Simulation summary

When Ag2Te2Se3 [P-1] is calculated with hybrid DFT (HSE06), the calculated band-gap energy is 0.00 eV.
We ran r2SCAN+U on orthorhombic MnGa2TeO8 [Cmmm] and found that its calculated band-gap energy is 1.71 eV.
We ran PBEsol+DMFT on Ta4Cr2C3 [P3m1] and found that its calculated band-gap energy is 0.00 eV.
When triclinic C12H10Br3N2Sb [P-1] is calculated with r2SCAN+rVV10, the calculated band-gap energy is 1.81 eV.
We ran evGW0@r2SCAN on AgCdHgBSe4 [I-4] (+2% uniaxial strain along [100]) and found that its calculated band-gap energy is 0.66 eV.
When a disordered solid solution of Ho0.25Gd0.75TaO4 [P2/c] is calculated with hybrid DFT (HSE06) (remark: 4f levels left out), the calculated band-gap energy is 5.67 eV.
We ran hybrid DFT (HSE06) on tetragonal MgAlSiBAs4 [I-4] and found that its calculated band-gap energy is 1.45 eV.
When a disordered solid solution of Zn1.167Ni1.833V2O8 [Cmce] is calculated with hybrid DFT (HSE06), the calculated band-gap energy is 4.08 eV.
When tetragonal Al5SiTe4 [I4/m] is calculated with r2SCAN+SOC, the calculated band-gap energy is 0.00 eV.
We ran DFT (r2SCAN) on tetragonal hafnium nickel silicide HfNi2Si2 [I4/mmm] (uniaxial strain ∥ [110]: -0.5%) and found that its calculated band-gap energy is 0.00 eV.
When trigonal Bi4Sb2S3 [P-3m1] is calculated with HSE06+D3, the calculated band-gap energy is 0.75 eV.
We ran DFT (r2SCAN) on mixed-valence perovskite CsAuBr3 (-2.4% biaxial strain parallel to (001)) and found that its calculated band-gap energy is 0.43 eV. Measurements on unstrained CsAuBr3 (distorted perovskite, I4/mmm) find an optical gap of 1.6 eV (optical reflectivity).